Simulation summary

r2SCAN gives a hexagonal Na3P(10-10) slab (terminated by half a plane of Na over Na2P) a Na surface-atom displacement along the outward normal, referenced to the slab center of -0.06 Å. r2SCAN predicts that a Sc3SbSe2(1 3 1) slab (C2/c) (terminated by Sc3SbSe2 over Sc3SbSe2) has a Se surface-atom displacement along the outward normal, referenced to the slab center of 0.07 Å and a Sb surface-atom displacement along the outward normal, referenced to the slab center of 0.42 Å. r2SCAN+rVV10 predicts that the (100) surface of Ba2BiInSe5 (Cmc21) (ending in half a plane of Ba2BiInSe5 over Ba2BiInSe5) has a Ba surface-atom displacement along the outward normal, referenced to the slab center of -0.17 Å, a Bi surface-atom displacement along the outward normal, referenced to the slab center of -0.43 Å and an In surface-atom displacement along the outward normal, referenced to the slab center of -0.41 Å. r2SCAN gives the (010) surface of CuCo(PO4)2 (P21/m) (ending in O over O and CuCoP2O4) an O surface-atom displacement along the outward normal, referenced to the slab center of -0.36 Å.